Computed values

orthorhombic CaTaO2N in Pmc21 | r2SCAN+D4 | unit-cell volume (20 atoms) 243.8 Å³ | volume per atom 12.19 Å³